First-principles data

Calculations on Na3SnSi3O9F (space group C2/m) (at 600 K) with DFT (r2SCAN) yield a cubic forces at classical thermal displacements percent of harmonic of 21, a four phonon percent of heat carrying phonons scattering of 30 and a tunnelling percent of conductivity of 47.
With r2SCAN + spin-orbit coupling, we obtain for monoclinic Ag$_2$ZnSnTe$_3$S (space group Cm) (remark: The undoped crystal's own electrons and holes change the coefficient by 10 μV/K or more up to 10¹⁹ per cm³ at 300 K, up to 10²⁰ at 600 K and up to 10²⁰ at 900 K, and the second set's often at heavier doping and lower temperature too. Those values, of which some even have their sign reversed, hang on the gap, and on giving electrons and holes the same relaxation time. r2SCAN usually makes a gap too narrow. HSE06 gives these bands a gap of 0.39 eV) a undoped conductivity over relaxation time (third, 300 K) of 0.24 ×10¹⁸ per Ω m s, a undoped conductivity over relaxation time (third, 600 K) of 1.2 ×10¹⁸ per Ω m s and a undoped conductivity over relaxation time (third, 900 K) of 2.7 ×10¹⁸ per Ω m s.
With r2SCAN+rVV10, we obtain for HfO$_2$(010) [Pbca] with a Ti$_5$Si$_3$(10$\bar{1}$0) [P6$_3$/mcm] overlayer (remark: this method failed a lab check: work of separation) a work of separation of 2.61 J/m².
With DFT (r2SCAN), we obtain for orthorhombic Ru$_3$CuAl$_4$ (space group Pmmm) a reflectance (450 nm) of 42 %, a reflectance (550 nm) of 52 %, a reflectance (633 nm) of 49 % and a reflectance (650 nm) of 48 %.
With DFT (r2SCAN), we obtain for BaGeV2O8 (space group P-3) (at 300 K) a cubic forces at classical thermal displacements percent of harmonic of 14, a four phonon percent of heat carrying phonons scattering of 14 and a tunnelling percent of conductivity of 15.
With hybrid DFT (HSE06), we obtain for La$_{19.3}$Si$_{16.1}$Y$_{4.8}$O$_{43.1}$N$_{16.8}$ glass (remark: a learned potential made the glass) a computed gap with tail states of 4.027 eV.
Calculations on monoclinic Ba$_8$SiGe$_3$O$_{16}$ (space group Pm) with DFT-PBEsol yield a mean electron effective mass of 0.42 m_e.
With DFT (r2SCAN), we obtain for Zr4GeSi (space group I422) (-3% biaxial strain in the (100) plane) a density of states within about 0.2 eV of the Fermi level of 0.421 states/eV per atom, an energy relative to the unstrained cell of 31.89 meV/atom and a mean in-plane stress, positive in tension of -9.045 GPa.
Calculations on tetragonal Cs$_2$Rb$_2$Mg$_4$Sb$_3$As (space group I4mm) with MVS yield a hole mass (harmonic mean over directions) of 0.615 m_e.
With DFT (r2SCAN), we obtain for orthorhombic BaMgSn (space group Pnma) (at T = 600 K) a lattice thermal conductivity within one 100 nm grain (a) of 0.92 W/(m K), a lattice thermal conductivity within one 100 nm grain (b) of 1.1 W/(m K) and a lattice thermal conductivity within one 100 nm grain (c) of 0.76 W/(m K).
With hybrid DFT (HSE06), we obtain for β-Cu$_2$V$_2$O$_7$(11$\bar{1}$) surface (outermost layer CuO$_3$, subsurface CuO, from the bulk band edges) a surface ionization energy of 8.01 eV.
With DFT (r2SCAN), we obtain for monoclinic SrTiF$_6$·2H$_2$O (space group P2$_1$/c) a mean phonon frequency (Sr) of 136 cm-1, a mean phonon frequency (Ti) of 365 cm-1, a mean phonon frequency (O) of 378 cm-1, a mean phonon frequency (H) of 1684 cm-1 and a mean phonon frequency (F) of 277 cm-1.
Calculations on ZrOS(110) [P2$_1$3] with a Hf$_5$Al$_3$N(10$\bar{1}$0) [P6$_3$/mcm] overlayer with r2SCAN+rVV10 yield a shortest distance across of 2.10 Å and an interface dipole of 0.78 eV.
With DFT (r2SCAN), we obtain for tetragonal SrPdAuSn$_2$ (space group I$\bar{4}$m2) a computed band gap of 0.00 eV.
Calculations on triclinic La$_2$S$_6$O$_{21}$ (space group P$\bar{1}$) with DFT (r2SCAN) yield an elastic constant (C11) of 72.7 GPa, an elastic constant (C12) of 31.6 GPa, an elastic constant (C13) of 22.2 GPa, an elastic constant (C22) of 79.8 GPa, an elastic constant (C23) of 29.2 GPa and an elastic constant (C33) of 52.0 GPa.
With DFT (r2SCAN), we obtain for PtSbS (space group Pca21) an interband ε2 (3 eV) of 14 and an interband ε2 (5 eV) of 9.4.
Calculations on chalcopyrite CuBSe2 (space group I-42d) with DFT (r2SCAN) yield a formation energy of -0.19 eV/atom.
In experiments on Na2WO4 (Fd-3m), the static permittivity is 5.6 (ceramic, microwave frequency). With HSEsol, we obtain for cubic Na$_2$WO$_4$ (space group Fd$\bar{3}$m) a static dielectric constant of 5.9.
Calculations on orthorhombic LaIrGa$_4$ (space group Cmcm) with DFT (r2SCAN) yield a volume of 19.2 Å³/atom.
Calculations on carbon substituting for oxygen in triclinic ZnGa$_3$ON$_3$ (space group P1) (site at 0.16 0.83 0.45, multiplicity 1, Wyckoff letter a) with hybrid DFT (HSE06) (remark: further charges may be stable) yield a transition level above valence band (0/-1) of 0.71 eV, a transition level below conduction band (0/-1) of 1.90 eV, a transition level above valence band (-1/-2) of 1.99 eV and a transition level below conduction band (-1/-2) of 0.62 eV.
With r2SCAN+rVV10, we obtain for CaF$_2$(110) [Fm$\bar{3}$m] with a TbMg(110) [Pm$\bar{3}$m] overlayer a shortest distance across of 2.38 Å and an interface dipole of 2.89 eV.
With DFT (r2SCAN), we obtain for Sr4CaF10 (space group I4/m) (at 300 K) a lattice thermal conductivity of 5.0 W/(m K), an isotopically pure lattice thermal conductivity of 5.0 W/(m K), a lattice thermal conductivity in 100 nm grains of 3.7 W/(m K), a lattice thermal diffusivity of 2.1 mm²/s, an isochoric heat capacity of 2.39 MJ/(m³ K) and a heat capacity weighted anharmonic linewidth percent of frequency of 2.7.
Calculations on monoclinic Ni$_4$ZnAl (space group C2/m) with WC yield a density of states within about 0.2 eV of the Fermi level of 0.792 states/eV per atom.
With r2SCAN+U, we obtain for orthorhombic SrMnO$_2$I (space group Cmcm) a mean on site force constant (Sr) of 94 N/m, a mean on site force constant (Mn) of 341 N/m, a mean on site force constant (O) of 201 N/m and a mean on site force constant (I) of 42 N/m.
With DFT (r2SCAN), we obtain for the (111) surface of MoNiPd (space group Pmmn) (no spin) a work function of 4.47 eV.
With r2SCAN+rVV10, we obtain for monoclinic BiPaTe$_4$ (space group P2/m) a computed least direct gap with spin-orbit coupling of 0.74 eV.
With hybrid DFT (HSE06), we obtain for orthorhombic TlFeBr$_3$(001) surface (space group Pnma) (slab thickness = 22.6 Å) a surface ionization energy of 6.54 eV.
Calculations on Bi$_2$Te$_3$(0001) [R$\bar{3}$m] with a Ge(111) [Fd$\bar{3}$m] overlayer with r2SCAN+rVV10 yield a work of separation of 0.561 J/m², a shortest distance across of 2.75 Å and an interface dipole of 0.211 eV.
With DFT (r2SCAN), we obtain for monoclinic KNaGdScS$_4$ (space group P2$_1$/m) a volume of 23.1 Å³/atom.
Calculations on triclinic C$_{15}$H$_{10}$BrClO$_3$ (space group P$\bar{1}$) with r2SCAN+rVV10 yield a mean electron effective mass of 8.90 m_e.
With DFT (r2SCAN), we obtain for rhombohedral PrHf$_3$F$_{15}$ (space group R3m) a mean electron effective mass of 13.00 m_e.
With DFT (r2SCAN), we obtain for hexagonal Nb$_3$B$_2$S (space group P6$_3$/mmc) an interband ε2 (0.5 eV) of 68, an interband ε2 (0.75 eV) of 44, an interband ε2 (1 eV) of 28, an interband ε2 (1.25 eV) of 21, an interband ε2 (1.5 eV) of 20 and an interband ε2 (2 eV) of 20.